DFT results

Crystal, Symmetry, Case, Functional, Remark, Result
LaCuZnP2, P3m1, -, r2SCAN, -, elastic constant (C11) 172 GPa; elastic constant (C12) 40.6 GPa; elastic constant (C13) 52.2 GPa; elastic constant (C33) 177 GPa; elastic constant (C44) 21.2 GPa; elastic constant (C14) 10.0 GPa
Y2AuSn, No. 38, -, r2SCAN, -, elastic constant (C44) 33.4 GPa; elastic constant (C55) 51.2 GPa; elastic constant (C66) 65.2 GPa
CsYMo2O8, No. 13, "(10-1)-oriented surface, a half layer of O termination above O, from the bulk band edges", HSE06, -, surface electron affinity 3.49 eV
Gd3CuO6, No. 2, -, r2SCAN, -, elastic constant (C24) 8.6 GPa; elastic constant (C25) -6.1 GPa; elastic constant (C26) 6.0 GPa; elastic constant (C34) -7.6 GPa; elastic constant (C35) -23.7 GPa; elastic constant (C36) 6.3 GPa
Ag(100) [Fm-3m] on top of MgSe(100) [Fm-3m], -, -, r²SCAN+rVV10, -, shortest distance across 2.83 Å; interface dipole 0.650 eV
Sr2NiZn3, No. 25, -, r2SCAN, "metallic, and in good metals electrons carry most of the heat", bulk over shear modulus 2.60; longitudinal sound speed 3.65 km/s; transverse sound speed 1.84 km/s; mean sound speed 2.06 km/s; Debye temperature 214 K; minimum lattice thermal conductivity 0.49 W/(m K)
La2Y9Sc, No. 123, -, r2SCAN, -, "electrons per atom (filled shells, Sc 3d) 1.7; band centre from the Fermi level (filled shells, Sc 3d) -0.71 eV"
Nb3Ru, No. 223, uniaxial strain ∥ [111]: +0.5%, PET-OMAD-S (machine-learned potential), -, volume 16.7 Å³/atom